Simulation summary

DFT-r2SCAN gives Al2PtPd [Fm-3m] a unscreened plasma energy of free electrons of 8.08 eV, a lowest plasmon of 19.17 eV, a plasmonic quality −ε1/ε2 at 633 nm of 3.0, a sunlight absorbed by an opaque piece of 26 %, a daylight through a 10 nm film of 68 % and a mean interband ε2 from 800 to 2500 nm of 7.7. r2SCAN+rVV10 predicts that CsTmS2 [R-3m] has an elastic constant (C11) of 93.6 GPa, an elastic constant (C12) of 25.1 GPa, an elastic constant (C13) of 27.9 GPa, an elastic constant (C33) of 103 GPa, an elastic constant (C44) of 29.7 GPa and an elastic constant (C14) of 11.3 GPa. DFT-r2SCAN predicts that Pb3Mg5K2 [I4/mmm] has a wavelength (dip in reflectance) of 480 nm and a reflectance (dip in reflectance) of 54 %. DFT-r2SCAN predicts that Pd2ThO4 [I41/a] has a density of 9.44 g/cm³, an energy above competing phases of 62 meV/atom and a cohesive energy of 5.71 eV/atom. r2SCAN+rVV10 with HSE06 band edges gives Pd2Si(0001)/BaMg2As2(0001) (remark: this method failed a lab check: a barrier's change between two metals on one substrate) an electron barrier of 0.682 eV and a hole barrier of 0.891 eV. DFT-r2SCAN predicts that a chemically disordered alloy of ZnSnxGe1−xP2 (x = 0.625) [I-42d] has a formation energy of -0.3 eV per atom. DFT-r2SCAN predicts that MoCa3N4 [Pmn2_1] has a vibrational free energy (50 K) of 67 meV/atom, a vibrational free energy (100 K) of 66 meV/atom, a vibrational free energy (200 K) of 57 meV/atom, a vibrational free energy (298 K) of 41 meV/atom, a vibrational free energy (600 K) of -45 meV/atom and a vibrational free energy (1000 K) of -213 meV/atom. DFT-r2SCAN predicts that TaBaH7 [P2_1] has a formation energy of -0.4 eV per atom. DFT-r2SCAN gives MnMgSc2C [P4/mmm] a field gradient Vzz (Sc) of -8.35 ×10²¹ V/m², a field gradient's asymmetry (Sc) of 0.20, a quadrupole coupling size (Sc) of 44.4 MHz, a highest NQR line (Sc) of 9.48 MHz, a field gradient Vzz (Mg) of -0.32 ×10²¹ V/m² and a field gradient's asymmetry (Mg) of 0.00. DFT-r2SCAN gives CuCoZrSi2 [I-4m2] a field gradient Vzz (Si) of -1.09 ×10²¹ V/m² and a field gradient's asymmetry (Si) of 0.75. r2SCAN+rVV10 predicts that FePS3 [C2/m] has a magnetisation of 0.00 T and a lead of parallel spins over the best other order of -17 meV per magnetic atom. r2SCAN+rVV10 predicts that P21/m Ir4Si5(001) on R3m InSe(0001) (remark: this method failed a lab check: work of separation) has a work of separation of 0.60 J/m².